DFT results

With LDA, we obtain for a sheet of Ni3GeTe2 a DOS near EF (about ±0.2 eV) of 0.577 states/eV per atom.

Calculations on CrRh3 (space group Pm-3m) with PBEsol yield a DOS near EF (about ±0.2 eV) of 0.908 states/eV per atom, an average Fermi velocity of 4.959 10⁵ m/s, an electron spin polarization in an energy window around EF of 39.12 %, a maximum atom-resolved spin moment of 1.673 μB, a MAE (positive for easy axis) of 0.000 meV atom⁻¹ and a magnetocrystalline anisotropy energy per unit volume (positive values favor an easy axis) of 0.000 MJ/m³.

With PBEsol, we obtain for a (010) slab of SrAu₂AgGe (about 9 Å thick ({100} on the underlying tetragonal axes), with Si for the outermost Ge) a DOS near EF (about ±0.2 eV) of 0.421 states/eV per atom.

Calculations on orthorhombic BaCa₂Zn₂ (space group Cmmm) with PBEsol yield a DOS near EF (about ±0.2 eV) of 0.976 states/eV per atom.

Calculations on Ti5Sn (space group Cmmm) with PBEsol (remark: doubtful: the average over energy may be far from the value at the Fermi level itself, and can even change the other way) yield a DOS near EF (about ±0.2 eV) of 1.222 states/eV per atom.

Calculations on tetragonal Sn₄Se₅ (space group I4/m) (+4.5% shear strain between [100] and [001]) with HSE06 yield a DOS near EF (about ±0.2 eV) of 0.390 states/eV per atom.

Calculations on tetragonal TiV₅W₂ (space group I4/mmm) with rMS-RPBEl yield a DOS near EF (about ±0.2 eV) of 1.498 states/eV per atom.

Calculations on L10 NiFe (space group P4/mmm) (+3.38% shear strain between [001] and [100]) with LDA yield a DOS near EF (about ±0.2 eV) of 0.699 states/eV per atom, an average Fermi velocity of 4.171 10⁵ m/s, an electron spin polarization in an energy window around EF of -11.95 %, a maximum atom-resolved spin moment of 2.419 μB, an E_strained − E_unstrained of 5.793 meV atom⁻¹ and a σ_shear of 5.280 GPa. In the lab, unstrained Fe0.5Ni0.5 (alloy, Fm-3m) shows an ordered moment of 2.6 μB (for Fe, neutron diffraction and magnetometry).